Computed values

Q: What does PET-OMAD-S (machine-learned potential) give for ordered W0.75Mo0.25C (space group P-6m2)?
A: The cell volume V is 82.24 Å³ and the number of atoms in the cell is 8.

Task: estimate the PET-OMat-S (machine-learned potential) result for Ga3Co2Fe (space group P4/mmm).
Answer: unit cell volume 71.99 Å³ and number of atoms in the cell 6

Q: What does DFT (r2SCAN) give for titanium dioxide (space group P4_12_12)?
A: The cell volume is 291.1 Å³, the number of atoms in the cell is 24 and the volume per atom is 12.13 Å³.

Q: What does PBE+SOC give for TiW3 (space group Ama2)?
A: The cell volume (Z = 4) is 259.1 Å³.

Q: What does r²SCAN+D4 give for ZrNI (space group R-3m)?
A: The unit-cell volume (hexagonal axes) is 383.9 Å³ and the number of atoms in the cell is 18.

Q: What does DFT (r2SCAN) give for Eu4CaBr4F6 (space group I4mm)?
A: The volume of the unit cell is 603.3 Å³ and the number of formula units Z is 2.

Task: estimate the r²SCAN+U result for Cu3TlO2 (space group P-3m1).
Answer: unit-cell volume (6 atoms) 98.16 Å³ and volume per atom 16.36 Å³

Q: What does DFT (r2SCAN) give for half-Heusler MgNiBi (space group F-43m)?
A: The unit cell volume (12 atoms) is 238.6 Å³.